DFT results

monoclinic Pt₃AgB (#12) by r²SCAN -> energy above hull (E_hull) 0.0 meV atom⁻¹, E_coh 5.48 eV per atom, density of states at the Fermi level 0.32 per eV per atom, bare Sommerfeld coefficient 3.80 mJ/(mol K²), crystal density 16.13 g/cc, spin-orbit-corrected formation energy per atom -0.231 eV per atom
orthorhombic Zr₃ZnC (#65) by r²SCAN -> energy above hull (E_hull) 82 meV atom⁻¹, E_coh 5.74 eV per atom, density of states at the Fermi level 0.54 per eV per atom, bare Sommerfeld coefficient 6.30 mJ/(mol K²), crystal density 6.40 g/cc
La2Sc3Si4 (P21/c) by r²SCAN -> energy above hull (E_hull) 0.0 meV atom⁻¹, E_coh 5.13 eV per atom, density of states at the Fermi level 0.82 per eV per atom, bare Sommerfeld coefficient 17.28 mJ/(mol K²), crystal density 4.36 g/cc
orthorhombic La₄Pd₃Pt (#25) by r²SCAN -> energy above hull (E_hull) 1 meV atom⁻¹, E_coh 5.17 eV per atom, density of states at the Fermi level 0.71 per eV per atom, bare Sommerfeld coefficient 13.36 mJ/(mol K²), crystal density 8.70 g/cc, spin-orbit-corrected formation energy per atom -0.946 eV per atom
orthorhombic Rh₆AuIn₅ (#65) by r²SCAN -> energy above hull (E_hull) 0.0 meV atom⁻¹, E_coh 4.45 eV per atom, density of states at the Fermi level 0.19 per eV per atom, bare Sommerfeld coefficient 5.4 mJ/(mol K²), crystal density 11.8 g/cc, spin-orbit-corrected formation energy per atom -0.444 eV per atom
Mn4Fe8GeSi3 (R-3m) by r²SCAN -> energy above hull (E_hull) 111 meV atom⁻¹, E_coh 4.38 eV per atom, density of states at the Fermi level 0.54 per eV per atom, bare Sommerfeld coefficient 20.5 mJ/(mol K²), crystal density 7.79 g/cc
Sr2Pd2ZnAl (Ibam) by r²SCAN -> energy above hull (E_hull) 42 meV atom⁻¹, E_coh 3.39 eV per atom, density of states at the Fermi level 0.51 per eV per atom, bare Sommerfeld coefficient 7.26 mJ/(mol K²), crystal density 5.53 g/cc
La2Au3Sb (Fmmm) by r²SCAN -> energy above hull (E_hull) 36 meV atom⁻¹, E_coh 4.44 eV per atom, density of states at the Fermi level 0.37 per eV per atom, bare Sommerfeld coefficient 5.22 mJ/(mol K²), crystal density 10.79 g/cc, spin-orbit-corrected formation energy per atom -1.006 eV per atom
SrRhGa4 (Cmcm) by r²SCAN -> energy above hull (E_hull) 90 meV atom⁻¹, E_coh 3.61 eV per atom, density of states at the Fermi level 0.39 per eV per atom, bare Sommerfeld coefficient 5.58 mJ/(mol K²), crystal density 6.72 g/cc
CoP4 (P21/c) by r²SCAN -> energy above hull (E_hull) 102 meV atom⁻¹, E_coh 3.96 eV per atom, density of states at the Fermi level 0.06 per eV per atom, bare Sommerfeld coefficient 0.65 mJ/(mol K²), crystal density 4.20 g/cc
monoclinic PdAu₄ (#12) by r²SCAN -> energy above hull (E_hull) 18 meV atom⁻¹, E_coh 3.61 eV per atom, density of states at the Fermi level 0.27 per eV per atom, bare Sommerfeld coefficient 3.25 mJ/(mol K²), crystal density 17.35 g/cc, spin-orbit-corrected formation energy per atom -0.061 eV per atom
tetragonal YNb₂Ru₃ (#123) by r²SCAN -> energy above hull (E_hull) 5 meV atom⁻¹, E_coh 6.33 eV per atom, density of states at the Fermi level 0.37 per eV per atom, bare Sommerfeld coefficient 5.16 mJ/(mol K²), crystal density 9.26 g/cc